rhombohedral PbSi$_3$CGe$_3$ (R3m) by HSE12s+SOC → cell volume (hexagonal axes, 24 atoms) 490.1 Å³
rhombohedral Ca$_2$Zn$_3$S$_3$Te$_2$ (R3m) by r2SCAN+rVV10 → unit cell volume (hexagonal axes) 824.1 Å³, number of formula units Z 3, volume per atom 27.47 Å³
AgNb4O9(AsO4) (Cmcm) by DFT (r2SCAN) → conventional cell volume 1098 Å³, number of formula units Z 4, volume per atom 14.45 Å³
cubic Tl$_3$TaTe$_4$ (I$\bar{4}$3m) by PET-OMat-S (machine-learned potential) → cell volume (Z = 2) 604.5 Å³